formula  symmetry  method  remark  result
Zr₂InC MAX phase  -  r2SCAN meta-GGA  metallic, and in good metals electrons carry most of the heat  Wiedemann–Franz estimate of κ_e at T = 300 K 48 W/mK; Pugh's ratio B/G 1.43; longitudinal wave velocity 5.93 km s⁻¹; v_t 3.57 km s⁻¹; average elastic wave velocity v_m 3.95 km s⁻¹; Debye temperature θ_D 445 K; minimum lattice thermal conductivity 1.0 W/mK
tetragonal Ta₈W  I4/mmm  r2SCAN meta-GGA  -  reflectance (λ = 450 nm) 44 %; reflectance (λ = 550 nm) 41 %; reflectance (λ = 633 nm) 47 %; reflectance (λ = 650 nm) 50 %